Computed values

r²SCAN predicts that Ba2InZn3 in Cm has a net magnetic moment of 0.00 μB per formula unit.

r²SCAN predicts that Na2AgNiF6 in P21/c has a total magnetic moment per formula unit of 0.00 μB.

r2SCAN+rVV10 predicts that I7STa3 in P-3m1 has a M_tot per f.u. of 0.00 μB.

PBEsol predicts that MnMoO4 in Cmmm has a magnetic moment of 2.40 μB per formula unit.